{"compound": "GaAg3Ba4", "space_group": "Pmm2", "method": "r²SCAN", "color coordinate L*": 76, "color coordinate a*": 2, "CIELAB b*": 13, "metric chroma C*ab": 13}
{"compound": "GaRu3Ti2", "space_group": "P4/mmm", "method": "r²SCAN", "small-sphere absorption in water over the 400–700 nm range [μm²/μm³]": 6.4, "small-sphere absorption in water over the 700–1350 nm range [μm²/μm³]": 3.5}